First-principles data

Task: estimate the r²SCAN with spin–orbit coupling result for Sn₃S₄ in C2/m (remark: The undoped crystal's own electrons and holes change the coefficient by 10 μV/K or more up to 10¹⁸ per cm³ at 600 K and up to 10¹⁹ at 900 K, and the second set's often at heavier doping and lower temperature too. Those values, of which some even have their sign reversed, hang on the gap, and on giving electrons and holes the same relaxation time. r2SCAN usually makes a gap too narrow. HSE06 gives these bands a gap of 0.73 eV).
Answer: relaxation-time-normalized electrical conductivity of the undoped crystal at room temperature 0.00018 ×10¹⁸ per Ω m s, relaxation-time-normalized electrical conductivity of the undoped crystal at 600 K 0.046 ×10¹⁸ per Ω m s and relaxation-time-normalized electrical conductivity of the undoped crystal at 900 K 0.40 ×10¹⁸ per Ω m s

Q: What does r²SCAN with spin–orbit coupling give for Ba₄KSb₃O in I4/mcm (remark: The undoped crystal's own electrons and holes change the coefficient by 10 μV/K or more up to 10¹⁸ per cm³ at 900 K, and the second set's often at heavier doping and lower temperature too. Those values hang on the gap, and on giving electrons and holes the same relaxation time. r2SCAN usually makes a gap too narrow. HSE06 gives these bands a gap of 1.59 eV)?
A: The undoped electrical conductivity over relaxation time along the a axis at 600 K is 0.00019 ×10¹⁸ per Ω m s, the undoped electrical conductivity over relaxation time along the a axis at 900 K is 0.016 ×10¹⁸ per Ω m s, the σcc/τ at zero doping and T = 600 K is 1.7e-05 ×10¹⁸ per Ω m s and the σcc/τ at zero doping and T = 900 K is 0.0014 ×10¹⁸ per Ω m s.

Q: What does HSE06 with spin–orbit coupling give for Mg₂Ca₂As₂O in I4/mmm?
A: The undoped electrical conductivity over relaxation time along the a axis at 900 K is 0.00036 ×10¹⁸ per Ω m s and the σcc/τ at zero doping and T = 900 K is 5e-05 ×10¹⁸ per Ω m s.

Task: estimate the HSE06 with spin–orbit coupling result for PbTe2 in Pa-3.
Answer: relaxation-time-normalized electrical conductivity of the undoped crystal at room temperature 0.27 ×10¹⁸ per Ω m s, relaxation-time-normalized electrical conductivity of the undoped crystal at 600 K 0.95 ×10¹⁸ per Ω m s and relaxation-time-normalized electrical conductivity of the undoped crystal at 900 K 2.7 ×10¹⁸ per Ω m s

Task: estimate the r²SCAN with spin–orbit coupling result for RhBa₂TeO₆ in R-3m (remark: The undoped crystal's own electrons and holes change the coefficient by 10 μV/K or more up to 10¹⁸ per cm³ at 900 K, and the second set's often at heavier doping and lower temperature too. Those values hang on the gap, and on giving electrons and holes the same relaxation time. r2SCAN usually makes a gap too narrow. HSE06 gives these bands a gap of 1.47 eV).
Answer: undoped electrical conductivity over relaxation time along the a axis at 600 K 0.0042 ×10¹⁸ per Ω m s, undoped electrical conductivity over relaxation time along the a axis at 900 K 0.11 ×10¹⁸ per Ω m s, σcc/τ at zero doping and T = 600 K 0.00080 ×10¹⁸ per Ω m s and σcc/τ at zero doping and T = 900 K 0.015 ×10¹⁸ per Ω m s

Q: What does HSE06 with spin–orbit coupling give for Hf3ZrS8 in R-3m?
A: The undoped electrical conductivity over relaxation time along the a axis at 900 K is 0.00050 ×10¹⁸ per Ω m s and the σcc/τ at zero doping and T = 900 K is 0.00044 ×10¹⁸ per Ω m s.

Q: What does r²SCAN with spin–orbit coupling give for NiNbAs in Pnma (remark: The undoped crystal's own electrons and holes change the coefficient by 10 μV/K or more up to 10²¹ per cm³ at 300 K, up to 10²¹ at 600 K and up to 10²¹ at 900 K, and the second set's often at heavier doping and lower temperature too. Those values, of which some even have their sign reversed, hang on the overlap, and on giving electrons and holes the same relaxation time. r2SCAN can close a real gap. HSE06 gives these bands no gap)?
A: The σcc/τ at zero doping and T = 300 K is 83 ×10¹⁸ per Ω m s, the σcc/τ at zero doping and T = 600 K is 97 ×10¹⁸ per Ω m s and the σcc/τ at zero doping and T = 900 K is 110 ×10¹⁸ per Ω m s.

Q: What does r²SCAN with spin–orbit coupling give for ZrRhBi in F-43m (remark: The undoped crystal's own electrons and holes change the coefficient by 10 μV/K or more up to 10¹⁸ per cm³ at 900 K, and the second set's often at heavier doping and lower temperature too. Those values hang on the gap, and on giving electrons and holes the same relaxation time. HSE06 gives these bands a gap of 1.25 eV)?
A: The relaxation-time-normalized electrical conductivity of the undoped crystal at 600 K is 0.00044 ×10¹⁸ per Ω m s and the relaxation-time-normalized electrical conductivity of the undoped crystal at 900 K is 0.025 ×10¹⁸ per Ω m s.

Task: estimate the r²SCAN with spin–orbit coupling result for RuSi2 in Cmce (remark: The undoped crystal's own electrons and holes change the coefficient by 10 μV/K or more up to 10¹⁸ per cm³ at 900 K, and the second set's often at heavier doping and lower temperature too. Those values hang on the gap, and on giving electrons and holes the same relaxation time. HSE06 gives these bands a gap of 1.13 eV).
Answer: undoped electrical conductivity over relaxation time along the a axis at 600 K 0.0037 ×10¹⁸ per Ω m s, undoped electrical conductivity over relaxation time along the a axis at 900 K 0.086 ×10¹⁸ per Ω m s, b-axis electrical conductivity per relaxation time σ/τ of the undoped material at 600 K 0.0033 ×10¹⁸ per Ω m s, b-axis electrical conductivity per relaxation time σ/τ of the undoped material at 900 K 0.086 ×10¹⁸ per Ω m s, σcc/τ at zero doping and T = 600 K 0.0029 ×10¹⁸ per Ω m s and σcc/τ at zero doping and T = 900 K 0.071 ×10¹⁸ per Ω m s

Task: estimate the HSE06 with spin–orbit coupling result for ReThB₄ in Cmmm.
Answer: σcc/τ at zero doping and T = 300 K 170 ×10¹⁸ per Ω m s, σcc/τ at zero doping and T = 600 K 170 ×10¹⁸ per Ω m s and σcc/τ at zero doping and T = 900 K 170 ×10¹⁸ per Ω m s

Q: What does HSE06 with spin–orbit coupling give for IrP₂ (iridium diphosphide) in P2₁/c?
A: The relaxation-time-normalized electrical conductivity of the undoped crystal at 600 K is 7.1e-05 ×10¹⁸ per Ω m s and the relaxation-time-normalized electrical conductivity of the undoped crystal at 900 K is 0.0062 ×10¹⁸ per Ω m s.

Q: What does r²SCAN with spin–orbit coupling give for Ge₄As₂Te₇ in R-3m (remark: The undoped crystal's own electrons and holes change the coefficient by 10 μV/K or more up to 10¹⁸ per cm³ at 300 K, up to 10¹⁹ at 600 K and up to 10²⁰ at 900 K, and the second set's often at heavier doping and lower temperature too. Those values hang on the gap, and on giving electrons and holes the same relaxation time. r2SCAN can close a real gap)?
A: The relaxation-time-normalized electrical conductivity of the undoped crystal at room temperature is 0.77 ×10¹⁸ per Ω m s.

Task: estimate the r²SCAN with spin–orbit coupling result for Hf₃PN₆ in Cmc2₁ (remark: The undoped crystal's own electrons and holes change the coefficient by 10 μV/K or more up to 10²¹ per cm³ at 300 K, up to 10²¹ at 600 K and up to 10²¹ at 900 K, and the second set's often at heavier doping and lower temperature too. Those values, of which some even have their sign reversed, hang on the overlap, and on giving electrons and holes the same relaxation time. r2SCAN can close a real gap. HSE06 gives these bands no gap).
Answer: relaxation-time-normalized electrical conductivity of the undoped crystal at room temperature 130 ×10¹⁸ per Ω m s, relaxation-time-normalized electrical conductivity of the undoped crystal at 600 K 130 ×10¹⁸ per Ω m s and relaxation-time-normalized electrical conductivity of the undoped crystal at 900 K 130 ×10¹⁸ per Ω m s

Q: What does r²SCAN with spin–orbit coupling give for Ag₃SiF₇ in Cm (remark: The undoped crystal's own electrons and holes change the coefficient by 10 μV/K or more up to 10¹⁸ per cm³ at 900 K, and the second set's often at heavier doping and lower temperature too. Those values hang on the gap, and on giving electrons and holes the same relaxation time. r2SCAN usually makes a gap too narrow. HSE06 gives these bands a gap of 2.96 eV; The holes are so heavy that they may hop rather than move in bands, which the calculation assumes)?
A: The ratio of electrical conductivity to relaxation time along the highest-conductivity axis at 900 K without doping is 0.00071 ×10¹⁸ per Ω m s, the undoped conductivity-to-relaxation-time ratio in the second most conductive principal direction at 900 K is 0.00070 ×10¹⁸ per Ω m s and the smallest eigenvalue of the σ/τ tensor at zero doping and 900 K is 0.00064 ×10¹⁸ per Ω m s.

Task: estimate the HSE06 with spin–orbit coupling result for CdBiSe₂I in C2/m.
Answer: relaxation-time-normalized electrical conductivity of the undoped crystal at 900 K 0.00060 ×10¹⁸ per Ω m s

Q: What does r²SCAN with spin–orbit coupling give for Ta₂Ba₃S₈ in P2/m (remark: The undoped crystal's own electrons and holes change the coefficient by 10 μV/K or more up to 10¹⁸ per cm³ at 900 K, and the second set's often at heavier doping and lower temperature too. Those values hang on the gap, and on giving electrons and holes the same relaxation time. r2SCAN usually makes a gap too narrow. HSE06 gives these bands a gap of 1.36 eV)?
A: The relaxation-time-normalized electrical conductivity of the undoped crystal at 600 K is 0.00047 ×10¹⁸ per Ω m s and the relaxation-time-normalized electrical conductivity of the undoped crystal at 900 K is 0.016 ×10¹⁸ per Ω m s.

Task: estimate the r²SCAN with spin–orbit coupling result for Sc₄C₃ in I-43d (remark: The undoped crystal's own electrons and holes change the coefficient by 10 μV/K or more up to 10¹⁸ per cm³ at 600 K and up to 10¹⁹ at 900 K, and the second set's often at heavier doping and lower temperature too. Those values hang on the gap, and on giving electrons and holes the same relaxation time. r2SCAN usually makes a gap too narrow. HSE06 gives these bands a gap of 1.01 eV).
Answer: relaxation-time-normalized electrical conductivity of the undoped crystal at room temperature 3.7e-05 ×10¹⁸ per Ω m s, relaxation-time-normalized electrical conductivity of the undoped crystal at 600 K 0.032 ×10¹⁸ per Ω m s and relaxation-time-normalized electrical conductivity of the undoped crystal at 900 K 0.44 ×10¹⁸ per Ω m s

Q: What does r²SCAN with spin–orbit coupling give for BeCu₂GeTe₄ in I-4 (remark: The undoped crystal's own electrons and holes change the coefficient by 10 μV/K or more up to 10¹⁹ per cm³ at 300 K, up to 10²⁰ at 600 K and up to 10²⁰ at 900 K, and the second set's often at heavier doping and lower temperature too. Those values, of which some even have their sign reversed, hang on the gap, and on giving electrons and holes the same relaxation time. r2SCAN usually makes a gap too narrow. HSE06 gives these bands a gap of 0.52 eV)?
A: The relaxation-time-normalized electrical conductivity of the undoped crystal at room temperature is 0.61 ×10¹⁸ per Ω m s, the relaxation-time-normalized electrical conductivity of the undoped crystal at 600 K is 2.4 ×10¹⁸ per Ω m s and the relaxation-time-normalized electrical conductivity of the undoped crystal at 900 K is 5.0 ×10¹⁸ per Ω m s.

Task: estimate the HSE06 with spin–orbit coupling result for beta-lanthanum disulphide.
Answer: relaxation-time-normalized electrical conductivity of the undoped crystal at 900 K 0.0027 ×10¹⁸ per Ω m s

Task: estimate the r²SCAN with spin–orbit coupling result for PtSnS4 in C2/m.
Answer: ratio of electrical conductivity to relaxation time along the highest-conductivity axis at 900 K without doping 0.0042 ×10¹⁸ per Ω m s, undoped conductivity-to-relaxation-time ratio in the second most conductive principal direction at 900 K 0.0021 ×10¹⁸ per Ω m s and smallest eigenvalue of the σ/τ tensor at zero doping and 900 K 0.0014 ×10¹⁸ per Ω m s